Simulation summary

Li<sub>3</sub>MgCu<sub>2</sub>GaSi (P-4m2, No. 115), spin-orbit: if heavy by DFT (r2SCAN) → r2SCAN electron-phonon resistivity at 300 K in the lowest-resistivity direction, including any SOC correction 7.46 μΩ cm, r2SCAN electrical resistivity anisotropy ratio (max/min, including any SOC correction) 1.19, electrical resistivity due to phonon scattering at 77 K in the Ziman approximation, using r2SCAN with any correction for spin-orbit interaction 1.00 μΩ cm, temperature coefficient of the phonon-limited resistivity at 300 K (r2SCAN, with any spin-orbit correction) 0.389 % per K, electron transport relaxation time τ<sub>tr</sub> at 300 K (Drude model, r2SCAN, incl. any SOC correction) 16.1 fs, unscreened free-carrier plasma energy (r2SCAN meta-GGA, any SOC correction included) 6.20 eV